First-principles data

Compound & Symmetry & System & Theory & Remark & Result \\
\hline
Ag2 Se2 Sn1 Te1 & Cmc2_1 & Sb replacing Sn & r2SCAN+rVV10 with HSE06 band edges & - & number of unpaired electrons in the +1 charge state 0.00; number of unpaired electrons in the 0 charge state 1; number of unpaired electrons in the -1 charge state 0.00 \\
Ba1 Bi1 N3 & Pm-3m & - & hybrid DFT (HSE06) & - & calculated E_gap 0.00 eV \\
Re4 Sc1 Ti1 & F-43m & - & hybrid DFT (HSE06) & doubtful: it includes the strain energy of another functional's geometry & ΔHf -0.30 eV atom⁻¹ \\
Al2 Mn1 Po4 & I-42m & - & r2SCAN+rVV10 & - & volume per atom 34.0 Å3/atom \\
P2 Sb1 & C2/m & - & hybrid DFT (HSE06) & - & calculated band gap including spin-orbit coupling 0.00 eV \\
double perovskite Ba2MgTeO6 & - & electrons & HSE06 with spin–orbit coupling & - & peak relaxation-time-normalized power factor at 300 K 2.5 ×10¹⁰ W/(m K² s); peak relaxation-time-normalized power factor at 600 K 6.8 ×10¹⁰ W/(m K² s); peak relaxation-time-normalized power factor at 900 K 12 ×10¹⁰ W/(m K² s) \\
Au1 Mg1 Se4 Zn2 & I-42m & (001) plane strained biaxially by -1.2% & PET-OMAD-S (machine-learned potential) & without LO-TO splitting & highest-frequency Γ mode without LO–TO splitting 292 cm-1 \\
Ge3 Ni6 Sb1 & Amm2 & - & DFT (r2SCAN) & - & magnetic moment 0.00 μB/atom \\